Calculated properties

| crystal | functional | remark | result |
|---|---|---|---|
| magnesium-doped GaAs with a dopant concentration of 10^19.18 cm⁻³, annealed at 450 °C after growth at 550 °C, an anion share of 0.5 and a hydrogen partial pressure of 10^−1 bar | VASP (PBEsol) | - | log10 of the holes per cm³ 19.18; log10 of the compensating charge per cm³ 14.09; supersaturation 0.0965 eV |
| WS2, doped with 10^20.7 cm⁻³ Nb, grown at 1000 °C with anion share 0.5 | VASP (PBEsol with hybrid band edges) | - | log10 of the holes per cm³ 20.70; log10 of the compensating charge per cm³ 12.21; supersaturation 0.327 eV |
| silicon-doped BP with a dopant concentration of 10^18.54 cm⁻³, annealed at 700 °C after growth at 1100 °C, an anion share of 1 and a hydrogen partial pressure of 10^−1 bar | Our DFT code (r²SCAN) | an upper limit | log10 of the holes per cm³ 0.0000 |
| CuGaSe2, doped with 10^16 cm⁻³ Zn, grown at 810 °C with anion share 1 and copper share 0.9 | HSE (33% exact exchange) defect energies with mass action | - | log10 of the holes per cm³ 19.35; log10 of the compensating charge per cm³ 16.94; log10 of the solubility per cm³ 20.67; supersaturation -1.04 eV |
| 10^19.6 cm⁻³ Ga-doped Ge–50 at.% Si grown at a temperature of 720 °C | VASP (PBEsol with hybrid band edges) | - | log10 of the holes per cm³ 19.60; acceptor level 0.0256 eV; supersaturation -0.138 eV |
| GaSb, doped with 10^19.3 cm⁻³ Zn, grown at 525 °C with anion share 0.5 | HSE (33% exact exchange) defect energies in mass action | - | log10 of the holes per cm³ 19.30; log10 of the compensating charge per cm³ 12.49; supersaturation -0.482 eV |
| SnS containing 10^19.8 Na atoms/cm³, grown at 495 °C and anion richness 1 (0 = anion-poor, 1 = anion-rich) | Our DFT code (r²SCAN) | - | log10 of the holes per cm³ 20.10; log10 of the compensating charge per cm³ 13.79; log10 of the solubility per cm³ 20.47; supersaturation -0.212 eV |
| Li-doped (10^17.55 cm⁻³) ZnSe alloyed with 48% ZnS and grown at 1000 °C with an anion share of 1 | VASP (PBEsol) | - | log10 of the holes per cm³ 17.78; log10 of the solubility per cm³ 20.76; supersaturation -1.15 eV |
| WSe2 containing 10^20.6 Ta atoms/cm³, grown at 950 °C and anion richness 0.6 (0 = anion-poor, 1 = anion-rich) | HSE06 defect energies with mass action | - | log10 of the holes per cm³ 20.60; supersaturation -0.172 eV |
| thallium-doped SnS with a dopant concentration of 10^20.42 cm⁻³, annealed at 275 °C after growth at 700 °C, an anion share of 1 and a hydrogen partial pressure of 10^−2.5 bar | Our DFT code (r²SCAN) | hydrogen from H2 or its compound with the anion, whichever gives it the lower chemical potential | log10 of the holes per cm³ 20.54; log10 of the compensating charge per cm³ 17.23; supersaturation -0.0934 eV |
| BP, doped with 10^17.4 cm⁻³ Be, grown at 1100 °C with anion share 1 | HSE (25% exact exchange, 33% in cubic BN) defect energies in mass action | - | log10 of the holes per cm³ 17.27; log10 of the solubility per cm³ 17.99; supersaturation -0.231 eV |
| CdTe:As,Cl ([As] = 10^19.2 cm⁻³, [Cl] = 10^19 cm⁻³) grown at 1000 °C with anion share 0.3 | VASP (PBEsol with hybrid band edges) | - | log10 of the holes per cm³ 17.93; acceptor level 0.0729 eV; log10 of the solubility per cm³ 19.27; supersaturation -0.0433 eV |
| Cu2O doped to 10^17.7 cm⁻³ with calcium and grown at 625 °C in 10^0 bar of hydrogen with the anion chemical potential a fraction 1 of the way from the anion-poor to the anion-rich limit | VASP (PBEsol) | hydrogen from H2 or its compound with the anion, whichever gives it the lower chemical potential | log10 of the holes per cm³ 20.31 |
| P-doped (10^19.33 cm⁻³) ZnTe alloyed with 20% CdTe and grown at 800 °C with an anion share of 0.65 | VASP (PBEsol with hybrid band edges) | - | log10 of the holes per cm³ 19.33; acceptor level 0.0457 eV; log10 of the compensating charge per cm³ 17.18; supersaturation 0.427 eV |
| GaAs, doped with 10^18.5 cm⁻³ Zn, grown at 850 °C with anion share 0.6 and 10^−1 bar of hydrogen, annealed at 400 °C | VASP (PBEsol with hybrid band edges) | - | log10 of the holes per cm³ 18.50; log10 of the compensating charge per cm³ 15.5; supersaturation -0.741 eV |
| Li-doped (10^17.9 cm⁻³) CuBr alloyed with 10% CuI and grown at 250 °C with an anion share of 0.95 | VASP (PBEsol with hybrid band edges) | - | log10 of the holes per cm³ 16.36; acceptor level 0.229 eV; log10 of the compensating charge per cm³ 19.05; supersaturation -0.419 eV |
| zinc-doped AlSb with a dopant concentration of 10^18.8 cm⁻³, annealed at 400 °C after growth at 800 °C, an anion share of 0.9 and a hydrogen partial pressure of 10^−1 bar | VASP (PBEsol with hybrid band edges) | - | log10 of the holes per cm³ 18.79; acceptor level 0.0335 eV; supersaturation -0.519 eV |
| Si, doped with 10^19.1 cm⁻³ B, grown at 1000 °C with 10^−2.5 bar of hydrogen, annealed at 400 °C | Our DFT code (r²SCAN) | - | log10 of the holes per cm³ 19.10; log10 of the solubility per cm³ 19.83; supersaturation -0.248 eV |
| CuInSe2:Zn (N_Zn = 10^20.7 cm⁻³, T_growth = 550 °C, anion share = 1, Cu share = 1) | VASP (PBEsol) | - | log10 of the holes per cm³ 20.84; acceptor level 0.0386 eV; supersaturation -0.139 eV |
| magnesium-doped GaP with a dopant concentration of 10^17 cm⁻³, annealed at 550 °C after growth at 720 °C, an anion share of 0.5 and a hydrogen partial pressure of 10^−1 bar | VASP (PBEsol with hybrid band edges) | - | log10 of the holes per cm³ 16.98; log10 of the compensating charge per cm³ 13.9; supersaturation -0.0891 eV |
| GaAs containing 10^19 Be atoms/cm³, grown at 600 °C and anion richness 0.5 (0 = anion-poor, 1 = anion-rich) | VASP (PBEsol with hybrid band edges) | - | log10 of the holes per cm³ 19.00; acceptor level 0.0202 eV; supersaturation -0.196 eV |
| 4H-SiC crystal grown at 1600 °C (anion share 1) with Al incorporated at 10^18.7 cm⁻³ | VASP (PBEsol with hybrid band edges) | - | log10 of the holes per cm³ 16.39; acceptor level 0.354 eV; log10 of the compensating charge per cm³ 14.7; supersaturation -0.497 eV |
| ZnTe containing 10^17.9 Na atoms/cm³, grown at 700 °C and anion richness 0.1 (0 = anion-poor, 1 = anion-rich) | VASP (PBEsol) | - | log10 of the holes per cm³ 17.66; log10 of the compensating charge per cm³ 16.96; log10 of the solubility per cm³ 17.97; supersaturation -0.0128 eV |
| SnSe:Na,Pb ([Na] = 10^18.5 cm⁻³, [Pb] = 10^19.4 cm⁻³) grown at 300 °C with anion share 1 | VASP (PBEsol with hybrid band edges) | - | log10 of the holes per cm³ 18.51; acceptor level 0.00163 eV; supersaturation -0.204 eV |